Simulation summary

An aluminum monovacancy in ordered AlSb0.5As0.5 in No. 115 was studied in r2SCAN+rVV10 with HSE06 band edges (remark: further charges may be stable), where its (1+/0) level relative to the valence band maximum equals 0.12 eV, its (1+/0) level's depth below the conduction band minimum equals 1.21 eV, its (0/1-) level relative to the valence band maximum equals 0.36 eV, its (0/1-) level's depth below the conduction band minimum equals 0.97 eV, its (1-/2-) level relative to the valence band maximum equals 0.98 eV and its (1-/2-) level's depth below the conduction band minimum equals 0.35 eV.

The oxygen self-interstitial complexed with hydrogen in an interstitial position in hexagonal La2O3 was studied in DFT (r2SCAN), where its (1+/1-) level relative to the valence band maximum equals 0.98 eV.

A substitutional nitrogen impurity at the oxygen site in YScO2(O2) in No. 8 (site 2a at 0.78 0 0.66) was studied in hybrid DFT (HSE06), where its (1+/0) level relative to the valence band maximum equals 2.08 eV, its (1+/0) level's depth below the conduction band minimum equals 3.37 eV, its (0/1-) level relative to the valence band maximum equals 2.54 eV and its (0/1-) level's depth below the conduction band minimum equals 2.91 eV.

A sulfur monovacancy in MoSeS in No. 164 was studied in r2SCAN+rVV10 with HSE06 band edges, where its (0/1-) level relative to the valence band maximum equals 0.95 eV and its (0/1-) level's depth below the conduction band minimum equals 0.32 eV.

S on O's site in wurtzite BeO in P63mc was studied in hybrid DFT (HSE06) (remark: further charges may be stable), where its (0/2-) level relative to the valence band maximum equals 8.99 eV and its (0/2-) level's depth below the conduction band minimum equals 0.59 eV.

A substitutional oxygen impurity at the phosphorus site in luzonite-type In0.25Ga0.75P was studied in hybrid DFT (HSE06), where its (1+/1-) level relative to the valence band maximum equals 1.19 eV and its (1+/1-) level's depth below the conduction band minimum equals 0.86 eV.

A magnesium monovacancy complexed with a substitutional nitrogen impurity at the oxygen site in MgO was studied in hybrid DFT (HSE06) (remark: N_O–v_Mg(+5) may not be converged; N_O–v_Mg(+3) can rearrange into a lower defect; N_O–v_Mg can rearrange into a lower defect), where its (5+/3+) level relative to the valence band maximum equals 0.39 eV and its (5+/3+) level's depth below the conduction band minimum equals 6.15 eV.

Li on Hg's site in cinnabar (HgS) in P3221 was studied in DD-RSH-CAM, where its (0/1-) level relative to the valence band maximum equals 1.23 eV and its (0/1-) level's depth below the conduction band minimum equals 1.13 eV.

Within hybrid DFT (HSE06), interstitial As in Ca3AsCl3 in Pm-3m is found to have a (1+/1-) level relative to the valence band maximum of 0.61 eV, a (1+/1-) level's depth below the conduction band minimum of 2.12 eV, a (1-/2-) level relative to the valence band maximum of 2.12 eV, a (1-/2-) level's depth below the conduction band minimum of 0.61 eV, a (2-/3-) level relative to the valence band maximum of 2.25 eV and a (2-/3-) level's depth below the conduction band minimum of 0.48 eV.

Within hybrid DFT (HSE06), a substitutional aluminum impurity at the silicon site in SiSe2 in No. 122 (remark: further charges may be stable) is found to have a (0/1-) level relative to the valence band maximum of 0.34 eV and a (0/1-) level's depth below the conduction band minimum of 2.93 eV.

A substitutional lithium impurity at the strontium site in Sr2Hf3O8 in No. 12 was studied in r2SCAN with HSE06 band edges, where its (0/1-) level relative to the valence band maximum equals 1.27 eV and its (0/1-) level's depth below the conduction band minimum equals 4.68 eV.

Within DD-RSH-CAM, a substitutional silicon impurity at the aluminum site in CdAl4Sb4S in No. 160 (site 3a at 0 0 0.6) is found to have a (1+/0) level relative to the valence band maximum of 1.43 eV and a (1+/0) level's depth below the conduction band minimum of 0.02 eV.